First-principles data

| Formula | Space group | Functional | Remark | Maximum zone-center phonon frequency (no LO-TO splitting) [1/cm] |
|---|---|---|---|---|
| Lu5C | R-3m | DFT (PBEsol) | without LO-TO splitting | 436 |
| Ca2SrNSb | P4/mmm | DFT (PBEsol) | without LO-TO splitting | 316 |